Calculated properties

Task: estimate the r2SCAN meta-GGA result for AlTiTaO6 (110) [P42nm].
Answer: surface energy σ 0.9 J/m^2

Task: estimate the r²SCAN+rVV10 result for AcInGa (10-12) [P63mc].
Answer: surface energy σ 0.9 J/m^2

Task: estimate the r2SCAN meta-GGA result for ZrV4S8 [P63/mmc].
Answer: average volume per atom 18 Å³/atom

Task: estimate the r2SCAN meta-GGA result for Mg14ZrV [Amm2].
Answer: average volume per atom 22 Å³/atom